Calculated properties

[r²SCAN with HSE06 band edges] M-YTaO4 (space group No. 15), titanium atom occupying a tantalum lattice site (remark: further charges may be stable): number of unpaired electrons in the +2 charge state = 1, number of unpaired electrons in the 0 charge state = 1, number of unpaired electrons in the -1 charge state = 0.00, number of unpaired electrons in the -2 charge state = 1